Computed values

At the r2SCAN+U level, Co2O3 (dicobalt trioxide) [C2/m, no. 12] shows a unit cell volume (20 atoms) of 194.6 Å³.
According to r2SCAN+U+rVV10, MnTa2F12 [R-3] has a unit cell volume (hexagonal axes, 45 atoms) of 605.7 Å³.
According to GGA-PBE, Al6ScInN8 [R-3m] has a unit cell volume (hexagonal axes) of 450.7 Å³, a number of formula units Z of 3 and a volume per atom of 9.390 Å³.
At the MACE-MPA-0 (machine-learned potential) level, SnCoF6 [R-3, no. 148] shows a unit cell volume (hexagonal axes) of 358.7 Å³ and a number of formula units Z of 3.
At the GGA-PBE level, AlLi8 [R-3, no. 148] shows a unit cell volume (hexagonal axes) of 493.6 Å³ and a number of atoms in the cell of 27.
According to rev-vdW-DF2, AlS (aluminium monosulfide) [P63/mmc, no. 194] has a unit cell volume (8 atoms) of 174.3 Å³ and a volume per atom of 21.79 Å³.
At the GGA-PBE level, VTaS5 [Pm, no. 6] shows a unit cell volume (Z = 1) of 156.3 Å³ and a volume per atom of 22.33 Å³.
According to r²SCAN, MnNb2B2 [Immm, no. 71] has a unit cell volume (10 atoms) of 115.8 Å³ and a volume per atom of 11.58 Å³.
At the SevenNet-l3i5 (machine-learned potential) level, Cd4GeSiO8 [P3m1] shows a unit cell volume of 198.7 Å³, a number of formula units Z of 1 and a volume per atom of 14.19 Å³.
At the r2SCAN+rVV10 level, Ir3Fe [I4/mmm, no. 139] shows a unit cell volume of 109.3 Å³ and a number of atoms in the cell of 8.
According to GGA-PBEsol, CrPt2Sn [Fm-3m] (remark: not the ground state) has a unit cell volume (16 atoms) of 257.6 Å³ and a volume per atom of 16.10 Å³.
At the revPBE level, MoF5 [C2/m] (remark: it relaxed far from the starting structure) shows a unit cell volume of 1255 Å³, a number of atoms in the cell of 48 and a volume per atom of 26.15 Å³.
At the PBE+D3(BJ) level, Bi5SbTe6 [P3m1, no. 156] shows a unit cell volume of 400.4 Å³ and a number of formula units Z of 1.
According to r²SCAN, Pd3Ir2 [R-3m, no. 166] has a unit cell volume (hexagonal axes) of 218.7 Å³ and a number of atoms in the cell of 15.
At the PET-MAD-S 1.6 (machine-learned potential) level, NbSbO5 [P4/nmm, no. 129] shows a unit cell volume (14 atoms) of 198.1 Å³.
According to r2SCAN+rVV10, Cu2ZrP2 [P-3m1, no. 164] has a unit cell volume (Z = 1) of 76.35 Å³.
According to r²SCAN, Mg3Ba2O5 [Immm, no. 71] has a unit cell volume (20 atoms) of 279.0 Å³ and a volume per atom of 13.95 Å³.
According to GGA-PBE, HfMoCN [R3m, no. 160] has a unit cell volume (hexagonal axes, Z = 3) of 134.4 Å³.
According to PET-OMat-S (machine-learned potential), Ag3Al [Pmmn] has a unit cell volume (8 atoms) of 136.5 Å³.
According to r2SCAN+rVV10, Fe2NaO3 [P-3m1, no. 164] has a unit cell volume of 61.14 Å³ and a number of atoms in the cell of 6.
According to DFT-LDA, rocksalt scandium monoarsenide [Fm-3m, no. 225] has a unit cell volume (Z = 4) of 154.5 Å³ and a volume per atom of 19.31 Å³.
At the r2SCAN+SOC level, Sc3Au2Zn4 [C2/m] shows a unit cell volume of 314.7 Å³, a number of atoms in the cell of 18 and a volume per atom of 17.48 Å³.
At the GGA-PBE level, AlZr2Sc [Fm-3m, no. 225] shows a unit cell volume (16 atoms) of 337.1 Å³.
According to r²SCAN, PdMnNdGe2 [I-4m2, no. 119] has a unit cell volume of 189.1 Å³ and a number of atoms in the cell of 10.